Calculated properties

EuCu2Si2 (I4/mmm) by DFT (PBEsol) → formation energy per atom -0.6 eV per atom
Sc$_{2}$Ag$_{2}$C (R$\bar{3}$m) by DFT (r2SCAN) → formation energy per atom -0.4 eV per atom
Au$_{4}$Ag$_{2}$Li$_{2}$Cd (C2/m) by DFT (PBEsol) → formation energy per atom -0.3 eV per atom
Ce$_{3}$Cu$_{4}$Ge$_{4}$ (Immm) by DFT (r2SCAN) → formation energy per atom -0.6 eV per atom
CsLuNiSe$_{3}$ (P2$_{1}$/m) by r²SCAN+rVV10 → formation energy per atom -1.4 eV per atom
Nb$_{4}$CN (I$\bar{4}$m2) by WC (remark: doubtful: it includes the strain energy of another functional's geometry) → formation energy per atom -0.8 eV per atom
A15 W$_{3}$Si (Pm$\bar{3}$n) by RPA@PBEsol (remark: doubtful: it includes the strain energy of another functional's geometry) → formation energy per atom 0.0 eV per atom
ThMn12-type LaFe$_{12}$ by PET-OMat-S (machine-learned potential) → formation energy per atom 0.1 eV per atom